| Crystal | Space group | System | Theory | Result |
|---|---|---|---|---|
| Ti2BrCl3 | Pmn21 | - | r2SCAN+U+rVV10 | hole mass (along a) 6.0 m_e; hole mass (along b) 7.4 m_e |
| Sn4Se3Te | Cmmm | under biaxial strain of +2.4% in the (010) plane, other dimensions fixed | r2SCAN meta-GGA | energy relative to the unstrained cell 12.79 meV/atom; mean in-plane stress, positive in tension 2.866 GPa |